Crystal; Space group; Theory; Remark; Energy of mixing from Ta2MnOs and V2MnOs in the P4/mmm structure [meV/atom]
Ta-V-Mn-Os compound TaVMnOs; #139; WC; doubtful: it includes the strain energy of another functional's geometry; 37.19